First-principles data

r²SCAN gives tetragonal BaAl2S4 in I422 a cell volume V (14 atoms) of 359.5 Å³.